Computed values

* SbI$_{3}$ in Pnma: r²SCAN+rVV10 calculated least direct gap 2.53 eV [experimental value: SbI3 (R-3): band gap = 2.3 eV]